Computed values

* barium lanthanum niobium oxide Ba$_{2}$LaNbO$_{6}$ (space group #12), p-type conduction: HSE06 with spin–orbit coupling absolute Seebeck coefficient S(T = 600 K) at doping level N = 1e+18 cm⁻³ 820 uV/K, absolute Seebeck coefficient S(T = 600 K) at doping level N = 1e+19 cm⁻³ 622 uV/K, absolute Seebeck coefficient S(T = 600 K) at doping level N = 1e+20 cm⁻³ 424 uV/K, absolute Seebeck coefficient S(T = 600 K) at doping level N = 1e+21 cm⁻³ 227 uV/K
* PbB$_{4}$O$_{7}$ (space group #31), conduction-band electrons: HSE06 with spin–orbit coupling absolute Seebeck coefficient S(T = 600 K) at doping level N = 1e+18 cm⁻³ -565 uV/K, absolute Seebeck coefficient S(T = 600 K) at doping level N = 1e+19 cm⁻³ -368 uV/K, absolute Seebeck coefficient S(T = 600 K) at doping level N = 1e+20 cm⁻³ -182 uV/K, absolute Seebeck coefficient S(T = 600 K) at doping level N = 1e+21 cm⁻³ -41 uV/K
* Na(CH$_{4}$ON$_{2}$)Cl·H$_{2}$O (space group #5), p-type conduction: HSE06 with spin–orbit coupling absolute Seebeck coefficient S(T = 600 K) at doping level N = 1e+18 cm⁻³ 794 uV/K, absolute Seebeck coefficient S(T = 600 K) at doping level N = 1e+19 cm⁻³ 595 uV/K, absolute Seebeck coefficient S(T = 600 K) at doping level N = 1e+20 cm⁻³ 397 uV/K, absolute Seebeck coefficient S(T = 600 K) at doping level N = 1e+21 cm⁻³ 198 uV/K
* barium tantalum nitride BaTa$_{2}$N$_{4}$ (space group #9), conduction-band electrons: r2SCAN with spin–orbit coupling absolute Seebeck coefficient S(T = 600 K) at doping level N = 1e+18 cm⁻³ -737 uV/K, absolute Seebeck coefficient S(T = 600 K) at doping level N = 1e+19 cm⁻³ -539 uV/K, absolute Seebeck coefficient S(T = 600 K) at doping level N = 1e+20 cm⁻³ -343 uV/K, absolute Seebeck coefficient S(T = 600 K) at doping level N = 1e+21 cm⁻³ -159 uV/K
* AgHgPS$_{4}$ (space group #7), conduction-band electrons: r2SCAN with spin–orbit coupling absolute Seebeck coefficient S(T = 600 K) at doping level N = 1e+18 cm⁻³ -444 uV/K, absolute Seebeck coefficient S(T = 600 K) at doping level N = 1e+19 cm⁻³ -252 uV/K, absolute Seebeck coefficient S(T = 600 K) at doping level N = 1e+20 cm⁻³ -103 uV/K, absolute Seebeck coefficient S(T = 600 K) at doping level N = 1e+21 cm⁻³ -68 uV/K
* potassium thulium sulfide KTmS$_{2}$ (space group #166), conduction-band electrons: HSE06 absolute Seebeck coefficient S(T = 600 K) at doping level N = 1e+18 cm⁻³ -624 uV/K, absolute Seebeck coefficient S(T = 600 K) at doping level N = 1e+19 cm⁻³ -426 uV/K, absolute Seebeck coefficient S(T = 600 K) at doping level N = 1e+20 cm⁻³ -234 uV/K, absolute Seebeck coefficient S(T = 600 K) at doping level N = 1e+21 cm⁻³ -82 uV/K
* silver chromium oxide Ag$_{2}$Cr$_{2}$O$_{7}$ (space group #2), p-type conduction: r2SCAN with spin–orbit coupling (remark: The undoped crystal's own electrons and holes change the coefficient by 10 μV/K or more up to 10¹⁸ per cm³ at 900 K, and the second set's often at heavier doping and lower temperature too. Those values hang on the gap, and on giving electrons and holes the same relaxation time. r2SCAN usually makes a gap too narrow. HSE06 gives these bands a gap of 2.42 eV) absolute Seebeck coefficient S(T = 600 K) at doping level N = 1e+18 cm⁻³ 763 uV/K, absolute Seebeck coefficient S(T = 600 K) at doping level N = 1e+19 cm⁻³ 565 uV/K, absolute Seebeck coefficient S(T = 600 K) at doping level N = 1e+20 cm⁻³ 367 uV/K, absolute Seebeck coefficient S(T = 600 K) at doping level N = 1e+21 cm⁻³ 173 uV/K
* ruthenium zirconium silicide Ru$_{2}$ZrSi (space group #225), p-type conduction: HSE06 with spin–orbit coupling absolute Seebeck coefficient S(T = 600 K) at doping level N = 1e+18 cm⁻³ 452 uV/K, absolute Seebeck coefficient S(T = 600 K) at doping level N = 1e+19 cm⁻³ 261 uV/K, absolute Seebeck coefficient S(T = 600 K) at doping level N = 1e+20 cm⁻³ 111 uV/K
* barium strontium molybdenum oxide Ba$_{2}$SrMoO$_{6}$ (space group #87), p-type conduction: r2SCAN with spin–orbit coupling (remark: The holes are so heavy that they may hop rather than move in bands, which the calculation assumes) absolute Seebeck coefficient S(T = 600 K) at doping level N = 1e+18 cm⁻³ 842 uV/K, absolute Seebeck coefficient S(T = 600 K) at doping level N = 1e+19 cm⁻³ 644 uV/K, absolute Seebeck coefficient S(T = 600 K) at doping level N = 1e+20 cm⁻³ 446 uV/K, absolute Seebeck coefficient S(T = 600 K) at doping level N = 1e+21 cm⁻³ 246 uV/K
* half-Heusler LiInSn (space group #216), conduction-band electrons: HSE06 with spin–orbit coupling absolute Seebeck coefficient S(T = 600 K) at doping level N = 1e+18 cm⁻³ -49 uV/K, absolute Seebeck coefficient S(T = 600 K) at doping level N = 1e+19 cm⁻³ -54 uV/K, absolute Seebeck coefficient S(T = 600 K) at doping level N = 1e+20 cm⁻³ -80 uV/K, absolute Seebeck coefficient S(T = 600 K) at doping level N = 1e+21 cm⁻³ -65 uV/K
* C18H26K2N2O4S4 (space group P-1), holes: r2SCAN with spin–orbit coupling (remark: The holes are so heavy that they may hop rather than move in bands, which the calculation assumes) absolute Seebeck coefficient S(T = 600 K) at doping level N = 1e+18 cm⁻³ 731 uV/K, absolute Seebeck coefficient S(T = 600 K) at doping level N = 1e+19 cm⁻³ 532 uV/K, absolute Seebeck coefficient S(T = 600 K) at doping level N = 1e+20 cm⁻³ 334 uV/K, absolute Seebeck coefficient S(T = 600 K) at doping level N = 1e+21 cm⁻³ 132 uV/K
* scandium indium oxide ScInO$_{3}$ (space group #62), conduction-band electrons: r2SCAN with spin–orbit coupling absolute Seebeck coefficient S(T = 600 K) at doping level N = 1e+18 cm⁻³ -479 uV/K, absolute Seebeck coefficient S(T = 600 K) at doping level N = 1e+19 cm⁻³ -284 uV/K, absolute Seebeck coefficient S(T = 600 K) at doping level N = 1e+20 cm⁻³ -114 uV/K
* Cs$_{2}$NaErF$_{6}$ double perovskite, conduction-band electrons: r2SCAN with spin–orbit coupling absolute Seebeck coefficient S(T = 600 K) at doping level N = 1e+18 cm⁻³ -482 uV/K, absolute Seebeck coefficient S(T = 600 K) at doping level N = 1e+19 cm⁻³ -287 uV/K, absolute Seebeck coefficient S(T = 600 K) at doping level N = 1e+20 cm⁻³ -116 uV/K
* CeTi2O6 (space group C2/c), electrons: r2SCAN with spin–orbit coupling (remark: The undoped crystal's own electrons and holes change the coefficient by 10 μV/K or more up to 10¹⁹ per cm³ at 900 K, and the second set's often at heavier doping and lower temperature too. Those values hang on the gap, and on giving electrons and holes the same relaxation time. r2SCAN usually makes a gap too narrow. HSE06 gives these bands a gap of 3.08 eV; The electrons are so heavy that they may hop rather than move in bands, which the calculation assumes) absolute Seebeck coefficient S(T = 600 K) at doping level N = 1e+18 cm⁻³ -894 uV/K, absolute Seebeck coefficient S(T = 600 K) at doping level N = 1e+19 cm⁻³ -696 uV/K, absolute Seebeck coefficient S(T = 600 K) at doping level N = 1e+20 cm⁻³ -497 uV/K, absolute Seebeck coefficient S(T = 600 K) at doping level N = 1e+21 cm⁻³ -298 uV/K
* barium magnesium fluoride BaMgF$_{4}$ (space group #36), p-type conduction: HSE06 with spin–orbit coupling (remark: The holes are so heavy that they may hop rather than move in bands, which the calculation assumes) absolute Seebeck coefficient S(T = 600 K) at doping level N = 1e+18 cm⁻³ 899 uV/K, absolute Seebeck coefficient S(T = 600 K) at doping level N = 1e+19 cm⁻³ 701 uV/K, absolute Seebeck coefficient S(T = 600 K) at doping level N = 1e+20 cm⁻³ 502 uV/K, absolute Seebeck coefficient S(T = 600 K) at doping level N = 1e+21 cm⁻³ 304 uV/K
* antifluorite Rb$_{2}$Se, conduction-band electrons: r2SCAN with spin–orbit coupling absolute Seebeck coefficient S(T = 600 K) at doping level N = 1e+18 cm⁻³ -443 uV/K, absolute Seebeck coefficient S(T = 600 K) at doping level N = 1e+19 cm⁻³ -249 uV/K, absolute Seebeck coefficient S(T = 600 K) at doping level N = 1e+20 cm⁻³ -91 uV/K